DFT results

Formula, Symmetry, Functional, Elastic constant (C11) [GPa], Elastic constant (C12) [GPa], Elastic constant (C13) [GPa], Elastic constant (C33) [GPa], Elastic constant (C44) [GPa], Elastic constant (C66) [GPa]
VRh4Zn2Ga, P4/mmm, DFT-r2SCAN, 339, 131, 189, 282, 103, 75.6